According to DFT (LDA), h-boron nitride has a conventional cell volume (4 atoms) of 33.87 Å³ and a volume per atom of 8.469 Å³. At the r2SCAN+D3(BJ)-ATM level, C12H16CdN2S8 (space group C2/m) shows a unit cell volume of 1068 Å³ and a number of atoms in the cell of 78. At the DFT (r2SCAN) level, Sc$_{3}$AsS$_{2}$ (space group #12) shows a unit cell volume (Z = 2) of 223.4 Å³. According to r2SCAN+U+rVV10, ZnMnGeO$_{4}$ (space group #62) has a unit cell volume of 325.4 Å³ and a number of formula units Z of 4. At the DFT (r2SCAN) level, Sr$_{2}$Zn$_{4}$AlSi$_{3}$ (space group #115) shows a volume of the unit cell (10 atoms) of 192.2 Å³ and a volume per atom of 19.22 Å³. At the DFT (r2SCAN) level, NaTi2Ni3Bi3 (space group Imm2) shows a unit-cell volume of 342.2 Å³ and a number of atoms in the cell of 18. According to hybrid DFT (HSE06), LiSr$_{2}$NTe (space group #123) has a conventional cell volume of 118.2 Å³ and a number of formula units Z of 1. According to MACE-MPA-0 (machine-learned potential), ZrTi$_{5}$ (space group #187) has a volume of the conventional unit cell (Z = 1) of 109.6 Å³. At the MACE-MPA-0 (machine-learned potential) level, ReFeNi$_{2}$ (space group #47) (remark: not the ground state) shows a volume of the unit cell (4 atoms) of 48.57 Å³. At the DFT (r2SCAN) level, Ba3GaN3 (space group P63/m) shows a unit-cell volume of 320.6 Å³ and a number of atoms in the cell of 14. At the r2SCAN+rVV10 level, LiAgBe$_{4}$ (space group #216) shows a unit cell volume (24 atoms) of 240.2 Å³. According to TM, Ba$_{2}$P (space group #225) has a volume of the conventional unit cell (12 atoms) of 440.8 Å³. At the DFT-PBEsol level, Sc$_{3}$Au$_{2}$Zn$_{4}$ (space group #12) shows a conventional cell volume of 308.6 Å³ and a number of formula units Z of 2. According to MACE-MPA-0 (machine-learned potential), Mg$_{4}$SnSi$_{3}$N$_{8}$ (space group #156) has a volume of the conventional unit cell of 191.3 Å³ and a number of formula units Z of 1. According to DFT (r2SCAN), SmZrPt$_{6}$ (space group #225) has a unit cell volume of 542.1 Å³ and a number of atoms in the cell of 32. According to DFT (LDA), gallium monophosphide has a volume of the unit cell of 157.7 Å³ and a number of atoms in the cell of 8. At the DFT-PBEsol level, SrSnS$_{2}$F (space group #129) shows a unit cell volume (10 atoms) of 208.4 Å³ and a volume per atom of 20.84 Å³. At the MACE-MPA-0 (a learned potential that was trained on PBE), at its own relaxed structure and not DFT's level, β-iron monoboride shows a unit cell volume of 62.48 Å³, a number of atoms in the cell of 8 and a volume per atom of 7.810 Å³. At the r2SCAN+rVV10 level, cubic calcium titanium trioxide shows a volume of the conventional unit cell of 57.15 Å³, a number of formula units Z of 1 and a volume per atom of 11.43 Å³. At the PBE+U level, K3Mn2CoF9 (space group P-1) shows a unit-cell volume of 460.8 Å³ and a number of atoms in the cell of 30. At the r2SCAN+U level, LiMo2F7 (space group C2/m) shows a unit cell volume (Z = 4) of 534.0 Å³. According to DFT (r2SCAN), MgAgAs-type ErNiSb has a volume of the conventional unit cell (12 atoms) of 246.0 Å³. At the DFT (r2SCAN) level, melilite-type Ba$_{2}$CdGe$_{2}$O$_{7}$ shows a unit cell volume (Z = 2) of 416.9 Å³ and a volume per atom of 17.37 Å³. At the SevenNet-l3i5 (machine-learned potential) level, NaNbRhIn (space group #216) shows a volume of the conventional unit cell (16 atoms) of 280.9 Å³. At the DFT (r2SCAN) level, TlBa$_{2}$CoO$_{5}$ (space group #123) shows a cell volume of 137.8 Å³, a number of formula units Z of 1 and a volume per atom of 15.31 Å³. According to PET-MAD-S 1.6 (machine-learned potential), Cu$_{3}$InGa$_{2}$S$_{3}$Se$_{3}$ (space group #157) has a volume of the unit cell (12 atoms) of 256.1 Å³. According to SG4, TaCu$_{3}$Zn$_{2}$ (space group #123) has a volume of the unit cell of 78.76 Å³ and a number of formula units Z of 1. At the DFT (LDA) level, LiIr$_{6}$P$_{4}$ (space group #187) shows a unit cell volume of 151.4 Å³ and a number of formula units Z of 1. According to r2SCAN+U, MgFeMoO$_{4}$ (space group #74) has a volume of the unit cell (28 atoms) of 313.6 Å³. At the PET-MAD-S 1.6 (machine-learned potential) level, Pb$_{3}$S$_{2}$Se (space group #164) shows a volume of the conventional unit cell of 166.0 Å³, a number of formula units Z of 1 and a volume per atom of 27.67 Å³. According to DFT-PBE, CaGaGeH (space group P3m1) has a cell volume of 72.34 Å³ and a number of atoms in the cell of 4. At the DFT (r2SCAN) level, Ta3Sb2 (space group R-3m) shows a unit cell volume (hexagonal axes, 30 atoms) of 634.8 Å³.